Rb2MnTiCl6 (C2/m)
functional: r2SCAN+U+rVV10
ΔE vs. competing phases: -10 meV/atom

Sr2C7P (P-1), wavelength: 633, thickness: 10
functional: r2SCAN
a* value: -1
CIE 1976 colour parameter b*: -17
CIELAB chroma: 17
fraction of incident solar radiation absorbed by a flat surface: 63 %
visible light transmittance of a film 10 nm thick: 84 %
width of the photon-energy range with indefinite permittivity: 1.36 eV

Na3H(OH)2 (Imm2)
functional: r2SCAN
magnetization M: 0.00 μB per atom

Mn2CrI6 (C2/m)
functional: r2SCAN+rVV10
magnetization M: 0.00 μB per atom

Tl2Te (P6_3/mmc)
functional: r2SCAN+rVV10
ΔE_f: -0.27 eV/atom
lab value: Tl2Te (C2/c): formation enthalpy -80.3 kJ/mol (298 K)

BaSm2PdO5 (P4/mbm)
functional: r2SCAN
density: 7.92 g/cc
ΔE vs. competing phases: -33 meV/atom

beta-SrCN2 (R-3m), -0.8% biaxial strain in the (0001) plane
functional: mBJ
m_e*: 0.85 m_e

rock salt ScN, uniaxially strained by +2.4% along [110]
functional: PW91
near-Fermi-level density of states (DOS, window half-width ≈ 0.2 eV): 0.020 states/eV per atom
strain energy per atom: 7.191 meV/atom
uniaxial tensile stress (negative in compression): 8.488 GPa

Sr2VSiO6 (Fm-3m)
functional: r2SCAN
density: 5.47 g/cc
ΔE vs. competing phases: 127 meV/atom
E_coh per atom: 6.02 eV/atom
Fermi-level density of states: 0.07 per eV per atom

ThPt3 (Pm-3m)
functional: r2SCAN
magnetization M: 0.00 μB per atom

brucite MgH2O2
functional: HSE06
computed band gap: 6.41 eV

K3OsNb2O9 (P-3m1)
functional: r2SCAN
density: 5.68 g/cc
E_coh per atom: 5.62 eV/atom